{"formula": "Mg2 Nb2 O7", "sg": "C2/m", "xc": "PBEsol", "cell volume V (Z = 2) [Å³]": 295.6, "volume per atom [Å³]": 13.43}
{"formula": "Br2 Cl1 Li1 Na2", "sg": "P3m1", "xc": "PET-OMat-S (machine-learned potential)", "cell volume V [Å³]": 143.1, "number of atoms in the cell": 6, "volume per atom [Å³]": 23.85}
{"formula": "B1 BaO", "xc": "r²SCAN", "unit-cell volume (Z = 4) [Å³]": 174.1, "volume per atom [Å³]": 21.76}
{"formula": "Br6 Cu1 Rb2 Sb1", "sg": "P-3m1", "xc": "PBE+D4", "volume of the unit cell [Å³]": 322.7, "number of atoms in the cell": 10}
{"formula": "Cl3 Co2 H1", "sg": "P6322", "xc": "r2SCAN+U", "unit cell volume [Å³]": 334.8, "number of formula units Z": 2}
{"formula": "Cd1 O3 Sn1", "sg": "C2/m", "xc": "MACE-MPA-0 (machine-learned potential)", "unit-cell volume (20 atoms) [Å³]": 281.7, "volume per atom [Å³]": 14.08}
{"formula": "Ba1 C3 Si6 Th2 W6", "sg": "Cmmm", "xc": "r²SCAN", "cell volume (Z = 2) [Å³]": 590.0, "volume per atom [Å³]": 16.39}
{"formula": "Co1 Eu1 In1 Sn3", "sg": "Cmmm", "xc": "PBE+U", "unit cell volume [Å³]": 635.0, "number of formula units Z": 4, "volume per atom [Å³]": 26.46}